Calculated properties

[r2SCAN+rVV10] FrTlBr2 (R-3m): unit cell volume (hexagonal axes) = 508.0 Å³, number of atoms in the cell = 12
[DFT-r2SCAN] orthorhombic Bi2WO6 (bismuth tungsten oxide) (P212121): unit cell volume = 529.2 Å³, number of atoms in the cell = 36, volume per atom = 14.70 Å³
[DFT-PBEsol] orthorhombic Pb4SrSe4S (Immm): unit cell volume (20 atoms) = 563.4 Å³
[DFT-r2SCAN] orthorhombic NiZnCuTeO6 (Ibca): unit cell volume (Z = 8) = 872.8 Å³
[DFT-PBEsol] cubic perovskite ZrBaO3: unit cell volume = 73.16 Å³, number of formula units Z = 1, volume per atom = 14.63 Å³
[HSEsol] orthorhombic MoBiSrKO6 (Pna21): unit cell volume (40 atoms) = 735.6 Å³
[PBEsol+D3(BJ)] tetragonal ordered Sn0.5Ge0.5O2 (I-4m2): unit cell volume = 143.8 Å³, number of atoms in the cell = 12
[DFT-HSE06] CoB (Cmcm): unit cell volume (8 atoms) = 59.99 Å³
[HSE06+D3] Pb15HgO16 (Cm): unit cell volume = 1182 Å³, number of atoms in the cell = 64
[HSE06+D3] monoclinic MgH2SO4F2 (P21/m): unit cell volume = 234.0 Å³, number of atoms in the cell = 20
[DFT-PBEsol] monoclinic ordered Zr0.25Ti0.75O2 (Cm): unit cell volume (24 atoms) = 301.2 Å³
[PBE+D3] hexagonal W5B21 (tungsten boride) (P63/m): unit cell volume (Z = 2) = 436.8 Å³
[PET-OMAD-S+D3(BJ) (machine-learned potential)] anatase HfO2: unit cell volume = 163.8 Å³, number of formula units Z = 4
[DFT-r2SCAN] trigonal ScZr2OsCu2 intermetallic (P-3m1): unit cell volume = 103.2 Å³, number of formula units Z = 1
[PET-OMAD-S (machine-learned potential)] monoclinic Hf3Ti4N7 (hafnium titanium nitride) (C2/m): unit cell volume (28 atoms) = 287.6 Å³
[revTPSS] TiRu3Ge2 (P-3m1): unit cell volume = 81.48 Å³, number of atoms in the cell = 6